Simulation summary

Bi4Re2O13 (P-1); r2SCAN+rVV10; unit cell volume (Z = 2) 581.0 Å³; volume per atom 15.29 Å³
Sc2Se (P63mc); SevenNet-l3i5 (machine-learned potential); unit cell volume (Z = 2) 134.5 Å³
Cs-I; PBE; unit cell volume (2 atoms) 233.1 Å³; volume per atom 116.5 Å³
TlMo3Te3 (P63/m); r2SCAN+rVV10; unit cell volume 361.3 Å³; number of formula units Z 2; volume per atom 25.81 Å³